DFT results

tetragonal B1 Co1 (I4₁/amd) / r2SCAN meta-GGA / small-sphere absorption in water over the 400–700 nm range 16 μm²/μm³ / small-sphere absorption in water over the 700–1350 nm range 3.3 μm²/μm³
tetragonal Al1 Cu4 Pt5 (P4/mmm) / r2SCAN meta-GGA / small-sphere absorption in water over the 400–700 nm range 19 μm²/μm³ / small-sphere absorption in water over the 700–1350 nm range 4.2 μm²/μm³
tetragonal Ca1 Ge4 Ir4 Y1 (P4/mmm) / r2SCAN meta-GGA / small-sphere absorption in water over the 400–700 nm range 17 μm²/μm³ / small-sphere absorption in water over the 700–1350 nm range 5.7 μm²/μm³
CaZn2 (P6/mmm) / r2SCAN meta-GGA / small-sphere absorption in water over the 400–700 nm range 34 μm²/μm³ / small-sphere absorption in water over the 700–1350 nm range 3.2 μm²/μm³